Simulation summary

Compound & Space group & Functional & Result \\
\hline
WMoSi$_4$ & P2$_1$/m & SevenNet-l3i5 (machine-learned potential) & unit cell volume 163.9 Å³; number of formula units Z 2; volume per atom 13.66 Å³ \\
D022 VAl$_3$ & - & LDA & unit cell volume 112.7 Å³; number of atoms in the cell 8; volume per atom 14.09 Å³ \\
Cu$_3$InP$_2$O$_8$ & C2/m & r2SCAN & unit cell volume (Z = 2) 320.6 Å³; volume per atom 11.45 Å³ \\
SmRu$_2$Ge$_2$ & I4/mmm & r2SCAN & unit cell volume (10 atoms) 183.8 Å³; volume per atom 18.38 Å³ \\
InSb-I & - & PET-OMAD-S (machine-learned potential) & unit cell volume (8 atoms) 276.8 Å³ \\
Ba$_2$SrY$_4$O$_9$ & R3 & r2SCAN & unit cell volume (hexagonal axes, 48 atoms) 805.4 Å³ \\
Ru$_5$Rh$_3$ & Im$\bar{3}$m & PBEsol & unit cell volume (16 atoms) 221.0 Å³; volume per atom 13.81 Å³ \\
Ni$_2$TiRe$_2$TeO$_{14}$ & P3 & r2SCAN+U+rVV10 & unit cell volume 257.4 Å³; number of atoms in the cell 20 \\